Computed values

ordered ZnTe<sub>0.2</sub>Se<sub>0.8</sub> in I-4m2, p-type transport / HSE06+SOC / Seebeck coefficient α for a doping density of 1e+18/cm³ at 300 K 414 μV K⁻¹ / Seebeck coefficient α for a doping density of 1e+19/cm³ at 300 K 230 μV K⁻¹ / Seebeck coefficient α for a doping density of 1e+20/cm³ at 300 K 105 μV K⁻¹ / Seebeck coefficient α for a doping density of 1e+21/cm³ at 300 K 67 μV K⁻¹
Ba3 Li4 Sn8 in C2/m, p-type transport / r2SCAN+SOC (remark: The undoped crystal's own electrons and holes change the coefficient by 10 μV/K or more up to 10²⁰ per cm³ at 300 K, up to 10²¹ at 600 K and up to 10²¹ at 900 K, and the second set's often at heavier doping and lower temperature too. Those values, of which some even have their sign reversed, hang on the overlap, and on giving electrons and holes the same relaxation time. r2SCAN can close a real gap. HSE06 gives these bands no gap) / Seebeck coefficient α for a doping density of 1e+18/cm³ at 300 K -37 μV K⁻¹ / Seebeck coefficient α for a doping density of 1e+19/cm³ at 300 K -37 μV K⁻¹ / Seebeck coefficient α for a doping density of 1e+20/cm³ at 300 K -35 μV K⁻¹ / Seebeck coefficient α for a doping density of 1e+21/cm³ at 300 K 31 μV K⁻¹
Rh1 S4 Sb1 in C2/m, electron carriers / r2SCAN+SOC (remark: The undoped crystal's own electrons and holes change the coefficient by 10 μV/K or more up to 10¹⁸ per cm³ at 900 K, and the second set's often at heavier doping and lower temperature too. Those values hang on the gap, and on giving electrons and holes the same relaxation time. r2SCAN usually makes a gap too narrow. HSE06 gives these bands a gap of 1.69 eV) / Seebeck coefficient α for a doping density of 1e+18/cm³ at 300 K -672 μV K⁻¹ / Seebeck coefficient α for a doping density of 1e+19/cm³ at 300 K -474 μV K⁻¹ / Seebeck coefficient α for a doping density of 1e+20/cm³ at 300 K -278 μV K⁻¹ / Seebeck coefficient α for a doping density of 1e+21/cm³ at 300 K -98 μV K⁻¹
ferruccite (sodium tetrafluoroborate) in Cmcm, p-type transport / HSE06+SOC (remark: The holes are so heavy that they may hop rather than move in bands, which the calculation assumes) / Seebeck coefficient α for a doping density of 1e+18/cm³ at 300 K 824 μV K⁻¹ / Seebeck coefficient α for a doping density of 1e+19/cm³ at 300 K 625 μV K⁻¹ / Seebeck coefficient α for a doping density of 1e+20/cm³ at 300 K 428 μV K⁻¹ / Seebeck coefficient α for a doping density of 1e+21/cm³ at 300 K 235 μV K⁻¹
F2 O1 Pb2 in P4<sub>2</sub>/nmc, p-type transport / HSE06+SOC / Seebeck coefficient α for a doping density of 1e+18/cm³ at 300 K 715 μV K⁻¹ / Seebeck coefficient α for a doping density of 1e+19/cm³ at 300 K 517 μV K⁻¹ / Seebeck coefficient α for a doping density of 1e+20/cm³ at 300 K 322 μV K⁻¹ / Seebeck coefficient α for a doping density of 1e+21/cm³ at 300 K 148 μV K⁻¹
cadmium oxide in P3m1, electron carriers / HSE06+SOC / Seebeck coefficient α for a doping density of 1e+18/cm³ at 300 K -262 μV K⁻¹ / Seebeck coefficient α for a doping density of 1e+19/cm³ at 300 K -99 μV K⁻¹ / Seebeck coefficient α for a doping density of 1e+20/cm³ at 300 K -29 μV K⁻¹
half-Heusler LiZnAs in F-43m, holes / r2SCAN+SOC / Seebeck coefficient α for a doping density of 1e+18/cm³ at 300 K 437 μV K⁻¹ / Seebeck coefficient α for a doping density of 1e+19/cm³ at 300 K 247 μV K⁻¹ / Seebeck coefficient α for a doping density of 1e+20/cm³ at 300 K 105 μV K⁻¹ / Seebeck coefficient α for a doping density of 1e+21/cm³ at 300 K 38 μV K⁻¹
chalcopyrite cadmium silicon arsenide, p-type transport / HSE06+SOC / Seebeck coefficient α for a doping density of 1e+18/cm³ at 300 K 352 μV K⁻¹ / Seebeck coefficient α for a doping density of 1e+19/cm³ at 300 K 187 μV K⁻¹ / Seebeck coefficient α for a doping density of 1e+20/cm³ at 300 K 101 μV K⁻¹ / Seebeck coefficient α for a doping density of 1e+21/cm³ at 300 K 51 μV K⁻¹
Al1 Bi1 O3 in Pcca, p-type transport / r2SCAN+SOC / Seebeck coefficient α for a doping density of 1e+18/cm³ at 300 K 591 μV K⁻¹ / Seebeck coefficient α for a doping density of 1e+19/cm³ at 300 K 394 μV K⁻¹ / Seebeck coefficient α for a doping density of 1e+20/cm³ at 300 K 211 μV K⁻¹ / Seebeck coefficient α for a doping density of 1e+21/cm³ at 300 K 75 μV K⁻¹
Os1 Sb1 Se1 in P2<sub>1</sub>/c, electron carriers / HSE06+SOC / Seebeck coefficient α for a doping density of 1e+18/cm³ at 300 K -682 μV K⁻¹ / Seebeck coefficient α for a doping density of 1e+19/cm³ at 300 K -485 μV K⁻¹ / Seebeck coefficient α for a doping density of 1e+20/cm³ at 300 K -301 μV K⁻¹ / Seebeck coefficient α for a doping density of 1e+21/cm³ at 300 K -149 μV K⁻¹
Ga1 S3 Sb1 in Pnma, p-type transport / r2SCAN+SOC / Seebeck coefficient α for a doping density of 1e+18/cm³ at 300 K 676 μV K⁻¹ / Seebeck coefficient α for a doping density of 1e+19/cm³ at 300 K 478 μV K⁻¹ / Seebeck coefficient α for a doping density of 1e+20/cm³ at 300 K 281 μV K⁻¹ / Seebeck coefficient α for a doping density of 1e+21/cm³ at 300 K 97 μV K⁻¹
KHgF3 in Pm-3m, electrons / HSE06+SOC / Seebeck coefficient α for a doping density of 1e+18/cm³ at 300 K -373 μV K⁻¹ / Seebeck coefficient α for a doping density of 1e+19/cm³ at 300 K -185 μV K⁻¹ / Seebeck coefficient α for a doping density of 1e+20/cm³ at 300 K -54 μV K⁻¹